Calculated properties

Compound  Symmetry  Method  Remark  Result
Ga2B3N3P2  I-4m2  PBEsol  doubtful: it relaxed to a cell whose proportions differ from the given one's by over 8%  unit-cell volume (Z = 2) 200.2 Å³
K<sub>4</sub>Al<sub>3</sub>Si<sub>3</sub>O<sub>12</sub>Cl sodalite  -  r²SCAN  -  unit-cell volume 799.9 Å³; number of atoms in the cell 46
TaRuRhAl  P4mm  r²SCAN  -  unit-cell volume 58.24 Å³; number of atoms in the cell 4; volume per atom 14.56 Å³
MnNiGeSn  F-43m  PBE  -  unit-cell volume 269.2 Å³; number of atoms in the cell 16
ZrTiN<sub>2</sub>  No. 187  LDA  -  unit-cell volume 41.19 Å³; number of formula units Z 1
rock-salt YN  Fm-3m  PBEsol  -  unit-cell volume 114.0 Å³; number of formula units Z 4
NiAl  No. 62  PW91  -  unit-cell volume 98.71 Å³; number of formula units Z 4
Ge3Sn3N8  R-3m  SevenNet-l3i5 (machine-learned potential)  -  unit-cell volume (hexagonal axes) 503.8 Å³; number of formula units Z 3
Pt12Si5P  P4/mmm  r²SCAN  -  unit-cell volume (Z = 1) 278.5 Å³; volume per atom 15.47 Å³
YCd<sub>2</sub>  No. 191  PBE  -  unit-cell volume (3 atoms) 74.26 Å³
LaYSc<sub>2</sub>O<sub>6</sub>  No. 225  MACE-MPA-0 (machine-learned potential)  -  unit-cell volume 529.7 Å³; number of atoms in the cell 40
MoCu<sub>3</sub>  No. 223  EAM (force field)  -  unit-cell volume (8 atoms) 107.7 Å³
Y2InSi  Amm2  MS1  -  unit-cell volume 200.5 Å³; number of atoms in the cell 8
SbSBr  No. 62  r²SCAN-L  -  unit-cell volume 338.5 Å³; number of atoms in the cell 12
Na<sub>5</sub>CrCl<sub>8</sub>  No. 65  r²SCAN+U+rVV10  -  unit-cell volume (28 atoms) 662.2 Å³
MnFeGa  No. 194  r²SCAN  -  unit-cell volume (6 atoms) 79.92 Å³; volume per atom 13.32 Å³